DFT results

Task: estimate the CHGNet 0.3.0 (machine-learned potential) result for ZrHf2SiO8 in P2.
Answer: unit cell volume 135.4 Å³, number of atoms in the cell 12 and volume per atom 11.28 Å³